Calculated properties

LuCuO2 (R-3m) was studied in DFT (r2SCAN), where its electronic permittivity equals 4.80, its ionic permittivity equals 5.72, its refractive index equals 2.19, its birefringence equals 0.178, its reflectance below the gap equals 0.139 and its electronic polarisability equals 7.72 Å³ per formula unit.
orthorhombic Ga$_{2}$PdY (Cmcm, No. 63) was studied in DFT (r2SCAN), where its superconducting gap equals 0.019 meV, its London penetration depth equals 52 nm, its coherence length equals 4900 nm, its Sommerfeld coefficient with phonon enhancement equals 4.8 mJ/(K² mol of formula units), its states of both spins at Fermi level equals 0.37 per eV per atom and its plasma energy equals 4.4 eV.
Within hybrid DFT (HSE06), a complex of an interstitial hydrogen atom and silicon at the yttrium position in cubic Y$_{2}$O$_{3}$ (remark: Si_Y–H_i(-2) has rearranged away from the named sites) is found to have a binding energy (positive if they attract) (Si_Y(-1) + H_i(-1) → Si_Y–H_i(-2)) of -0.19 eV.
Within r²SCAN+rVV10, HgGeSe (P21/m) is found to have a volume of 24.3 Å³ per atom.
Within DFT (r2SCAN), MgHfIr2 (Fm-3m) is found to have an energy of formation of -0.91 eV per atom.
Within r²SCAN+rVV10, the cubic Ca$_{3}$SnO(110)/α-SnWO$_{4}$(110) interface is found to have a work of separation of 1.58 J/m² and a shortest distance across of 2.26 Å.
Within DFT (LDA), tetragonal ordered K$_{0.5}$Na$_{0.5}$GaSi (P4mm, No. 99) (remark: doubtful) is found to have a density of states within about 0.2 eV of the Fermi level of 0.141 states/eV per atom.
Within r²SCAN+rVV10, rhombohedral Pa$_{2}$O$_{2}$Se$_{2}$S (R$\bar{3}$m, No. 166) is found to have a hole mass (in the ab plane) of 0.65 m_e and a hole mass (along c) of 2.0 m_e.
Within hybrid DFT (HSE06), rhombohedral NpSc$_{3}$Rb$_{3}$S$_{8}$ (R$\bar{3}$m, No. 166) is found to have a calculated band gap of 2.82 eV.
Within r²SCAN with HSE06 band edges, potassium at the barium position in double perovskite DyBa$_{2}$SbO$_{6}$ (remark: further charges may be stable) is found to have an emission width at 300 K (electron capture at charge 0) of 0.62 eV.
Within hybrid DFT (HSE06), a neutral vacancy on the nitrogen sublattice (site 1 of 3) in hexagonal Nb$_{2}$ZrN$_{3}$ (P$\bar{6}$m2, No. 187) (vs. pure elements, 48 atoms/cell) (remark: doubtful: it includes the strain energy of another functional's geometry) is found to have a defect formation energy of 3.29 eV.
tetragonal TaInSr$_{2}$O$_{6}$ (I4/m, No. 87) was studied in DFT (r2SCAN), where its electron mass (in the ab plane) equals 0.69 m_e and its electron mass (along c) equals 0.73 m_e.